- monoclinic TiFe₂O₄ in #12, transition: Curie: HSE06 fit to orders, Monte Carlo T_C (HSE06, energy mapping) 47 K [expt.: TiFe2O4 (inverse spinel, Fd-3m): Curie temperature = 142 K (weak ferromagnetism from canted sublattices, approximate)]